First-principles data

Compound & Space group & Theory & Result \\
\hline
PbZr(PO4)2 & C2/m & r2SCAN & electrons per atom (filled shells, Pb 6s) 2.0; band centre from the valence band top (filled shells, Pb 6s) -4.92 eV; electrons per atom (filled shells, Pb 6p) 0.7; band centre from the valence band top (filled shells, Pb 6p) -3.22 eV; electrons per atom (filled shells, Zr 4d) 1.7; band centre from the valence band top (filled shells, Zr 4d) -4.10 eV \\
Eu$_3$ZnNb$_2$O$_9$ & P$\bar{3}$m1, trigonal & r2SCAN & electrons per atom (filled shells, Nb 4d) 2.6; band centre from the valence band top (filled shells, Nb 4d) -6.78 eV; electrons per atom (filled shells, O 2p) 4.9; band centre from the valence band top (filled shells, O 2p) -5.33 eV \\
AuSnSe2 & R-3m & r²SCAN+rVV10 & electrons per atom (filled shells, Au 5d) 9.6; band centre from the Fermi level (filled shells, Au 5d) -3.65 eV; electrons per atom (filled shells, Sn 5s) 1.6; band centre from the Fermi level (filled shells, Sn 5s) -6.78 eV; electrons per atom (filled shells, Sn 5p) 1.9; electrons per atom (filled shells, Se 4p) 4.5 \\
Cs3SrMn2F9 & P-3m1 & r²SCAN+U & electrons per atom (filled shells, Cs 5p) 5.9; band centre from the valence band top (filled shells, Cs 5p) -6.87 eV; electrons per atom (filled shells, Mn 3d) 5.1; band centre from the valence band top (filled shells, Mn 3d) -1.48 eV; electrons per atom (filled shells, F 2p) 5.8; band centre from the valence band top (filled shells, F 2p) -3.42 eV \\
CaBi$_2$TaO$_8$ & Cmmm, orthorhombic & r2SCAN & electrons per atom (filled shells, O 2p) 5.0; band centre from the Fermi level (filled shells, O 2p) -3.47 eV \\
KCoP$_3$O$_9$ & P$\bar{6}$c2, hexagonal & r²SCAN+U & electrons per atom (filled shells, O 2p) 5.1; band centre from the valence band top (filled shells, O 2p) -4.04 eV \\
WO3 & Pbcn & r2SCAN & electrons per atom (filled shells, W 5d) 3.0; band centre from the valence band top (filled shells, W 5d) -4.31 eV; electrons per atom (filled shells, O 2p) 4.8; band centre from the valence band top (filled shells, O 2p) -2.65 eV \\
GeTe (germanium(II) telluride) & Pmmn, orthorhombic & r²SCAN+rVV10 & electrons per atom (filled shells, Ge 4s) 1.9; band centre from the valence band top (filled shells, Ge 4s) -7.69 eV; electrons per atom (filled shells, Ge 4p) 2.2; electrons per atom (filled shells, Te 5s) 1.8; band centre from the valence band top (filled shells, Te 5s) -11.62 eV; electrons per atom (filled shells, Te 5p) 4.1 \\